NiCuGa [Cm] / r2SCAN / Ni 3d PDOS at E_F (states/eV/Ni atom): 0.60 / Cu 3d PDOS at E_F (states/eV/Cu atom): 0.12 / Ga 4s PDOS at E_F (states/eV/Ga atom): 0.058 / Ga 4p PDOS at E_F (states/eV/Ga atom): 0.33
Rb4KCd3F12 [Im-3m] / r2SCAN / fluorine 2p occupation number per atom: 5.8 / fluorine 2p band centre (filled states only, Fermi level at zero): -1.79 eV
Zr2SnS6 [C2/m] / SevenNet-l3i5+D3(BJ) (machine-learned potential) / B_0: 41 GPa
SrEuMgWO6 [F-43m] / r2SCAN / electron density-of-states effective mass: 5.2 mₑ / 300 K effective density of conduction-band states N_C: 3e+20 per cm³ / energy separation to the next conduction band of the same spin: 0.00 eV / energy separation to the opposite-spin conduction band minimum: 0.01 eV / effective mass (holes): 18 mₑ / m_h* (DOS): 25 mₑ
BiGa2Se4 [P4/nnc] / Boltzmann equation in r²SCAN+rVV10 / Wigner coherence term as a fraction of the total lattice thermal conductivity at 300 K (r2SCAN, Boltzmann transport): 4.49 % / ratio of maximum to minimum directional lattice thermal conductivity at 300 K from the Boltzmann transport equation with the r2SCAN functional: 2.12 / lowest directional κ_L at 300 K (r2SCAN, phonon BTE): 2.22 W/m-K / mean phonon Γ/ω at 300 K (r2SCAN BTE): 1.29 % / lattice thermal conductivity (κ_xx + κ_yy + κ_zz)/3 at 300 K (r2SCAN, BTE): 3.05 W/m-K / average lattice thermal conductivity at 300 K for a grain size of 20 nm (r2SCAN+rVV10): 1.1 W/m-K
KBa5Hf4OsTcO18 [P2/m] / r2SCAN / formation energy: -3.09 eV atom⁻¹
BeCN2 [I-42d], Li at the Be position (LiBe), in equilibrium with the host's decomposition products / r²SCAN with HSE06 band edges (remark: further charges may be stable) / defect formation energy ΔH_D,q (q = +2, E_F = E_V): 2.03 eV / defect formation energy ΔH_D,q (q = +1, E_F = E_V): 2.82 eV / defect formation energy ΔH_D,q (q = 0, E_F = E_V): 1.84 eV / defect formation energy ΔH_D,q (q = -1, E_F = E_V): 3.18 eV
indium(III) chloride [C2/m] / r²SCAN+rVV10 and r²SCAN / electron Fröhlich parameter α_e: 2.28 / polaronic binding energy of a conduction electron: 67 meV / m*_pol (electron): 0.82 mₑ / hole Fröhlich parameter α_h: 5.09 / polaronic binding energy of a hole: 157 meV / ⟨ħω_LO⟩: 29 meV
diamond cubic Si [Fd-3m], Ge on Si's site next to a vacancy of Si / HSE06 (remark: the host may rearrange around Ge_Si–v_Si(-2); shallow levels aren't counted) / lower limit of the stable charge-state range: -2 e
BaSr3Au [Pm-3m] / r2SCAN / density of states at the Fermi level: 0.79 per eV per atom
inverse spinel cobalt orthotitanate [Imma] / r²SCAN+U / energy above the hull (EAH): 15 meV/atom / calculated density: 5.03 g/cc [expt.: Co2TiO4 (phase not stated): density 5.1 g/cm³ (cubic crystals)]
Au3SF2 [Immm], +1.6% uniaxial strain parallel to [100] / r²SCAN+D3(BJ) / lowest Γ-point phonon frequency excluding acoustic modes (imaginary reported as negative): -86.07 cm-1
europium dicarbide [I4/mmm], (101) surface, terminated by half a plane of C over half a plane of C and Eu / r2SCAN / workfunction: 5.30 eV
AlInP2(100) [zincblende (110)] with a ZnSe(110) overlayer / r²SCAN+rVV10 / separation work: 1.65 J m⁻² / shortest interatomic distance across the interface: 2.32 angstrom / dipole-induced potential shift at the interface: -0.147 eV
Ba3InNb2O9 [P-3m1] / r2SCAN / magnetization M: 0.00 μB/atom
RbCd(SCN)3 [P21/c] / r2SCAN / nitrogen 2p occupation number per atom: 3.8 / occupied N 2p band center relative to the valence band maximum: -3.20 eV / sulfur 3p occupation number per atom: 4.4 / occupied S 3p band center relative to the valence band maximum: -1.99 eV
Mg8CoAg2 [Immm] / r2SCAN / cell volume per atom: 19.5 Å^3/atom
W2As3 [P21/m] / r2SCAN / absorption cross section per unit volume of a small sphere in water from 400 to 700 nm: 10 μm²/μm³ / absorption cross section per unit volume of a small sphere in water from 700 to 1350 nm: 5.0 μm²/μm³
BaCaMgSbP [Cmc21] / r²SCAN+rVV10 and r²SCAN (remark: signs depend on the cell's orientation) / piezoelectric strain coefficient d15: 0.3 pC/N / piezoelectric strain coefficient d24: 21.8 pC/N / piezoelectric strain coefficient d31: -7.1 pC/N / piezoelectric strain coefficient d32: 25.1 pC/N / piezoelectric strain coefficient d33: -13.5 pC/N
TlTaOBr4 [C2] / HSE06 / theoretical E_gap: 2.16 eV
PtLi2In [P4/mmm], with the lattice vectors of PtAu2In / HSE06 / D(E) averaged from about 0.2 eV below to about 0.2 eV above E_F: 0.297 states/eV per atom / average Fermi velocity: 9.264 10⁵ m/s
Sr2MnReO6 [P21/c] / r²SCAN+U / logarithmic derivative of the magnetic moment with respect to volume: 0.43 / hydrostatic bulk modulus: 136 GPa
BaNiO2 [Cmcm], electrons / r²SCAN+U with spin–orbit coupling / thermopower S with 1e+18 carriers/cm³ at 300 K: -614 uV/K / thermopower S with 1e+19 carriers/cm³ at 300 K: -419 uV/K / thermopower S with 1e+20 carriers/cm³ at 300 K: -253 uV/K / thermopower S with 1e+21 carriers/cm³ at 300 K: -149 uV/K
Sr8Bi5As [I-4] / r²SCAN+rVV10 / mean Bader charge on strontium atoms: 1.36 e / mean Bader charge on bismuth atoms: -1.77 e / mean Bader charge on arsenic atoms: -2.00 e
C12H8Br2N4Ni [P-1] / r²SCAN+rVV10 shifted to the HSE06 gap / n_∞: 1.85 / electronic part of the relative permittivity (ε_el): 3.41 / n at 589 nm: 1.90 / double refraction at long wavelengths: 0.318 / optical anisotropy Δn (589 nm): 0.355 / V-number: 20
AlH3 [Fd-3m], at 300 K / r2SCAN / phonon frequency below which 50% of the heat is carried for a grain size of 100 nm: 132 cm-1 / phonon frequency below which 90% of the heat is carried for a grain size of 100 nm: 247 cm-1
Li(H2Se)(SeH) [C2/m] / r²SCAN+rVV10 / electric field gradient V_zz at Li: 0.053 ×10²¹ V/m² / asymmetry parameter of the electric field gradient at Li: 0.88 / modulus of the lithium nuclear quadrupole coupling e²Qq/h: 0.051 MHz / frequency of the uppermost Li NQR line: 0.029 MHz
MgCdSSe [P63mc] / r2SCAN / lowest Γ-point phonon frequency excluding acoustic modes (imaginary reported as negative): 30.64 cm-1
Na2OsO4 [P-62m], (11-20) surface / r²SCAN+rVV10 / E_surf: 0.65 J m⁻²
brannerite-type ZnV2O6 [C2/m], +3% biaxial strain in the (010) plane, other dimensions held / PBEsol+DMFT / long-time d-shell moment in the paramagnet (maximum over sites): 0.000 Bohr magnetons / maximum instantaneous local moment of a d shell: 1.468 Bohr magnetons
MgZnSnO4 [Imma], at 300 kelvin / r2SCAN / lattice thermal conductivity: 20 W/m-K / lattice contribution to thermal conductivity in the isotopically pure limit: 21 W/m-K / phonon thermal conductivity for a grain size of 100 nm: 9.0 W/m-K / thermal diffusivity due to phonons: 7.3 mm²/s / C_V/V: 2.74 MJ/(m³ K) / anharmonic phonon line width in % of frequency (heat-capacity-weighted average): 1.2
BaMn3RuF11 [P63] / r2SCAN (remark: the magnetic order is undecided) / largest local moment: 4.23 Bohr magnetons / μ_0M: 0.21 T / energy by which FM order is favored over the best competing order: -15 meV per magnetic atom